Y$_{6}$AlSe$_{3}$S$_{2}$ (C2/m)
functional: r2SCAN
N(E$_{F}$): 0.40 per eV per atom

Mn$_{3}$O$_{2}$(BO$_{3}$) (P2/m)
functional: r2SCAN+U
electron effective mass along b: 0.14 m₀
m$_{e}$*[100]: 0.53 m₀

Ruddlesden-Popper BaLa$_{2}$Fe$_{2}$O$_{7}$
functional: r2SCAN+U and HSE06
optical permittivity ε$_{opt}$: 4.96
ionic dielectric constant ε$_{ion}$: 29.0
refraction index: 2.23
birefringence δ: 0.031
sub-gap reflectivity R: 0.144
α$_{e}$: 21.9 Å³ per formula unit

NZP-type RbTi$_{2}$(PO$_{4}$)$_{3}$
functional: HSE06
K$_{0}$: 132 GPa
experimental value: bulk modulus 104 GPa (R-3c, single crystal, high-pressure single-crystal XRD)

AgGe$_{2}$As$_{3}$ (Cc), n-type conduction
functional: HSE06 + SOC
thermopower at 600 K for a doping level of 1e+18 cm⁻³: 18 μV/K
thermopower at 600 K for a doping level of 1e+19 cm⁻³: 1 μV/K
thermopower at 600 K for a doping level of 1e+20 cm⁻³: -89 μV/K
thermopower at 600 K for a doping level of 1e+21 cm⁻³: -39 μV/K

HgTe (P3$_{2}$21)
functional: PBEsol
remark: doubtful
direction-averaged optical dielectric constant: 19.98
orientation-averaged phonon thermal conductivity at 300 K: 0.387 W/mK
lattice thermal conductivity κ$_{⊥}$ (normal to c) at 300 K: 0.350 W/mK
lattice thermal conductivity κ$_{L}$ along c at 300 K: 0.462 W/mK
lattice thermal conductivity (κ$_{xx}$ + κ$_{yy}$ + κ$_{zz}$)/3 at 300 K with one isotope per element: 0.388 W/mK
long-wavelength refractive index n$_{∞}$ averaged over polarisation directions: 4.470
experimental value: HgTe (F-43m): thermal conductivity 0.02 W/(cm K), thermal conductivity 2.1 W/(m K) (293 K), refractive index 3.7; HgTe (sphalerite, F-43m): thermal conductivity 2 W/(m K) (300 K); HgTe (zincblende, F-43m): electronic permittivity 14

cubic Laves phase TaCr$_{2}$, +0.75% (111) biaxial strain
functional: HSE06
lowest optical-branch frequency at the BZ center (negative for an imaginary mode): 152.5 cm^-1

Sc$_{6}$Ru$_{7}$Al$_{16}$ (Fm$\bar{3}$m)
functional: r2SCAN
average linear thermal expansivity at T = 300 K: 9.0 ppm/°C
average linear CTE (300–1000 K): 9.8 ppm/°C
fully quasi-harmonic thermal expansion coefficient at 300 K: 9.4 ppm/°C
average Gruneisen parameter at 300 K: 1.60
thermal pressure coefficient at 300 K: 3.7 MPa/K
volumetric expansion from zero-point vibrations relative to the static lattice: 0.50 % of volume

Y$_{3}$GaTe$_{6}$ (Cmc2$_{1}$)
functional: r2SCAN+rVV10 shifted to the HSE06 gap
calculated blueshift of the absorption onset from the bandgap: 0.29 eV
direct absorption edge (α = 10 μm⁻¹): 2.48 eV
direct-transition absorption coefficient α(589 nm): 7.1 per μm
limiting efficiency of a 0.5-micrometre-thick solar cell based on the direct absorption spectrum: 22.5 %

Au$_{5}$Zn (P$\bar{6}$2m)
functional: PBEsol
E$_{f}$: -0.08 eV per atom

ScGaN$_{2}$ (Pmc2$_{1}$)
functional: HSE06
calculated minimum direct energy gap: 3.76 eV
volumetric mass density: 4.64 g/cc
decomposition energy (negative if stable): 197 meV/atom

AgAu$_{2}$Zn (P4/mmm)
functional: r2SCAN
K$_{0}$: 130 GPa

Np(P$_{2}$S$_{6}$)$_{2}$ (101) (I4$_{1}$/a), top layer 2 S, then S and P, from the bulk band edges
functional: r2SCAN
surface IP: 6.81 eV

Cu2CdGeSeS3 (Cm, monoclinic), Cu-site Fe
functional: HSE06
(0/+1) CTL above the VBM: 1.34 eV
donor ionization energy (0/+1): 0.07 eV

Ba$_{2}$YGaO$_{5}$ (P2$_{1}$/c)
functional: r2SCAN
energy above the hull (EAH): 0.0 meV/atom
atomisation energy per atom: 5.83 eV per atom
volumetric mass density: 5.73 g/cc

Rb$_{4}$Fe$_{2}$S$_{5}$ (001) (P$\bar{1}$), top layer S, then Rb
functional: r2SCAN+rVV10
atom-projected moment m of the Fe atoms closest to the surface: 3.46 Bohr magnetons